DFT results

rhombohedral Na₃Ce₃CrO₈ (R3̄m) was studied in r²SCAN+U, where its heat of formation equals -2.83 eV atom⁻¹.

orthorhombic TiPt₃Cu₂ (Cmmm) was studied in PET-OMAD-S (machine-learned potential), where its heat of formation equals -0.60 eV atom⁻¹.

Within DFT (r2SCAN), RbAg3Se2 (P-3m1) is found to have a heat of formation of -0.50 eV atom⁻¹.

Fe5Co3 (Cmmm) was studied in DFT (r2SCAN), where its heat of formation equals -0.18 eV atom⁻¹.

Within DFT (LDA), rhombohedral In₆GaAs₇ (R3) is found to have a heat of formation of -0.24 eV atom⁻¹.

triclinic Tl₂U₃TaO₁₂ (P1̄) was studied in r²SCAN+U, where its heat of formation equals -2.85 eV atom⁻¹.

Y5Ir4Au (P4/mmm) was studied in DFT (r2SCAN), where its heat of formation equals -0.89 eV atom⁻¹.

Within DFT (r2SCAN), tetragonal LaCoGe (P4/nmm) is found to have a heat of formation of -0.60 eV atom⁻¹.